Calculated properties

Formula, Symmetry, System, Theory, Remark, Result
rhombohedral Cu2SnBr6, "R-3, No. 148", at 4 GPa, PET-MAD-S 1.6+D3(BJ) (machine-learned potential), -, cell volume per atom 23 A^3/atom
rhombohedral CaNi3, "R-3m, No. 166", -, r2SCAN meta-GGA, -, μ0M 0.22 T; spin polarization ratio at the Fermi level -53 %
monoclinic Cu3Ag3Zn2, "Pm, No. 6", -, r2SCAN meta-GGA, -, ε′(633 nm) -20; imaginary part of the dielectric function at 633 nm 6.2
Mn2RuSi, F-43m, -, r2SCAN meta-GGA, -, intensity reflection coefficient at 450 nm 52 %; intensity reflection coefficient at 550 nm 49 %; intensity reflection coefficient at 633 nm 51 %; intensity reflection coefficient at 650 nm 51 %
monoclinic CaAtCl, "C2/m, No. 12", -, r2SCAN+rVV10, -, electron effective mass in a direction tilted 3 degrees from the c axis 0.77 m0; electron effective mass me* along the b direction 1.2 m0; me* at 3° from the (100) plane normal 5.4 m0
Zr2Nb2AlGa, Cmcm, -, r2SCAN+SOC, -, cell volume per atom 19 A^3/atom
orthorhombic SrMg6Zn6, "Immm, No. 71", -, r2SCAN meta-GGA, -, phonon energy at which the cumulative resistivity at 77 K reaches 50% of its total 12 meV
monoclinic TbMoO4Cl, "C2/m, No. 12", p-type transport, r2SCAN+SOC, -, peak thermoelectric power factor per relaxation time at room temperature 25 ×10¹⁰ W/(m K² s); peak thermoelectric power factor per relaxation time at 600 K 34 ×10¹⁰ W/(m K² s); peak thermoelectric power factor per relaxation time at 900 K 38 ×10¹⁰ W/(m K² s)
hexagonal BaY4Si3O13, "P6_3, No. 173", -, r2SCAN shifted to the HSE06 gap, -, n(0) 1.81; clamped-ion dielectric permittivity ε(∞) 3.28; refractive index at 589 nm 1.83; static electronic birefringence 0.020; birefringence at a wavelength of 589 nm 0.021; Abbe number 57
triclinic Ba2SmMoO6, "P-1, No. 2", -, r2SCAN+U, -, per-atom electron population of the occupied Ba(5p) states 5.9; centre of gravity of the occupied Ba 5p states with respect to the top of the valence band -12.36 eV; per-atom electron population of the occupied Sm(5d) states 1.3; centre of gravity of the occupied Sm 5d states with respect to the top of the valence band -3.81 eV; per-atom electron population of the occupied Mo(4d) states 3.4; centre of gravity of the occupied Mo 4d states with respect to the top of the valence band -4.78 eV
KLi2P, R-3m, -, PBEsol+D3, doubtful: it includes the strain energy of another functional's geometry, formation energy from the elements -0.6 eV atom⁻¹
tetragonal SrFeC, "P4/nmm, No. 129", -, r2SCAN+rVV10, -, small-sphere absorption in water over the 400–700 nm range 28 μm²/μm³; small-sphere absorption in water over the 700–1350 nm range 7.9 μm²/μm³
orthorhombic Sc3Hf2Cu3, "Immm, No. 71", -, r2SCAN meta-GGA, -, ρ × λ (worst axis) 17.8 ×10⁻¹⁶ Ω m²
monoclinic ZrTiIr2Bi2, "Pm, No. 6", -, r2SCAN meta-GGA, -, me* (DOS) 0.15 m0; effective DOS Nc (T = 300 K) 1.5e+18 cm^-3; energy separation to the next conduction band 0.42 eV; mh* 0.73 m0; valence-band density-of-states effective mass 2.1 m0; NV (300 K) 7.5e+19 cm^-3
orthorhombic NdMg5Ni, "Cmcm, No. 63", -, r2SCAN meta-GGA, -, elastic stiffness constant C11 70.0 GPa; elastic stiffness constant C12 38.0 GPa; elastic stiffness constant C13 46.5 GPa; elastic stiffness constant C22 85.8 GPa; elastic stiffness constant C23 27.1 GPa; elastic stiffness constant C33 63.6 GPa
YAg2Zn4, I4/mmm, -, r2SCAN meta-GGA, -, ε′(633 nm) -3.6; imaginary part of the dielectric function at 633 nm 20